{"formula": "Na₂PbI₄", "sg": "Cmmm", "xc": "r2SCAN", "heat of formation [eV/atom]": -1.3}
{"formula": "Zn2SbTi3O8", "sg": "R-3m", "xc": "PBEsol+DMFT", "largest persistent d-electron local moment in the paramagnet [μ_B]": 0.327, "largest unscreened (instantaneous) d-shell local moment [μ_B]": 1.341, "quasiparticle mass renormalisation": 1.580}
{"formula": "Sr2Hf3O8", "sg": "C2/m", "case": "Sr on Hf's site, site 4h at 0 0.26 0.5", "xc": "HSE06", "(2-/-) double acceptor level above the valence band [eV]": 1.31, "(2-/-) double acceptor level below the conduction band [eV]": 4.64}
{"formula": "NiSi(001) deposited on MgF₂(100)", "xc": "r2SCAN+rVV10 with HSE06 band edges", "remark": "this method failed a lab check: a barrier's change between two metals on one substrate", "Schottky barrier to the conduction band [eV]": 2.36, "Schottky barrier to the valence band [eV]": 7.27}
{"formula": "Mg4NiPtIn2", "sg": "P-6m2", "xc": "r2SCAN", "worst-axis ρ_0λ [×10⁻¹⁶ Ω m²]": 22.3}
{"formula": "SrNiAg", "sg": "P2₁/m", "xc": "r2SCAN", "remark": "the magnetic order is undecided", "net spin moment [μB/atom]": 0.2}
{"formula": "MgRh2Ga5", "sg": "Immm", "xc": "r2SCAN", "Fermi-level density of states [per eV per atom]": 0.33}
{"formula": "Sn₂AlTaO₆", "sg": "R3̄", "xc": "r2SCAN+rVV10", "hole eff. mass (directional harmonic avg.) [m₀]": 0.442}